DFT-r2SCAN run on RhF3 [R-3c] finished: conventional cell volume (hexagonal axes, Z = 6) = 281.0 Å³